Calculated properties

When trigonal Al₆Se₅S [P3m1] ((0001)-plane biaxial strain: +3%, cell clamped out of plane) is calculated with HSE06+D3, the mean distance to the nearest neighbour is 2.451 Å, the shortest distance from Se to its first shell of neighbours is 2.464 Å and the longest distance from Se to its first shell of neighbours is 2.465 Å.
When tetragonal Hf₃Sc₂Zn [P4/mmm] is calculated with HSE06, the elastic constant C33 is 119.5 GPa, the elastic constant C44 is 55.50 GPa, the Poisson's ratio (Hill average) is 0.294, the longitudinal speed of sound in a polycrystal is 4.022 km/s, the transverse speed of sound in a polycrystal is 2.173 km/s and the elastic Debye temperature is 258.4 K.
When orthorhombic CaPt₂Zn₃ [Cmcm] is calculated with r²SCAN, the calculated band gap with spin-orbit coupling is 0.00 eV.
We ran r²SCAN on a pair of Ti_Zr and Zr_Ti antisite defects in tetragonal Pb₂ZrTiO₆ [I4mm] (charge: 0) and found that its energy to exchange two nearby atoms is -0.06 eV.
When electrons in the conduction band of coesite (SiO₂) is calculated with r2SCAN + spin-orbit coupling, the Seebeck coefficient at 600 K (doping 1e+18 per cm³) is -488 μV/K, the Seebeck coefficient at 600 K (doping 1e+19 per cm³) is -293 μV/K and the Seebeck coefficient at 600 K (doping 1e+20 per cm³) is -120 μV/K.
When lead at the bismuth position (Pb_Bi) in monoclinic CaBi₂O₄ [C2/c] (at (0.08, 0.26, 0.99), Wyckoff 8f) is calculated with HSE06 (remark: further charges may be stable), the transition level above valence band (+1/-1) is 0.98 eV and the transition level below conduction band (+1/-1) is 2.69 eV.
When rhombohedral Ba₃AgSbO₆ [R3̄c] is calculated with r²SCAN, the electron density of states mass is 0.41 m_e, the effective density of conduction states at 300 K is 6.5e+18 per cm³, the distance to the next conduction band is 1.11 eV, the hole mass is 3.1 m_e, the hole density of states mass is 8.0 m_e and the effective density of valence states at 300 K is 5.6e+20 per cm³.
We ran r²SCAN on hexagonal CrMoP₂ [P6̄m2] ((4,4) superlattice) and found that its calculated band gap is 0.00 eV.
When hexagonal NiMoN₂ [P6₃/mmc] is calculated with r²SCAN, the bulk modulus is 285 GPa.
When Mo(110) deposited on ZrO₂(210) (polar orthorhombic hafnia structure) is calculated with r2SCAN+rVV10 with HSE06 band edges, the electron barrier is 1.80 eV.
We ran HSE06 on TiWGe [I4mm] (remark: without LO-TO splitting) and found that its highest zone-center phonon frequency is 299 cm-1.
When orthorhombic La₂Au [Pnma] is calculated with r²SCAN, the shear modulus is 14 GPa and the Young's modulus is 39 GPa.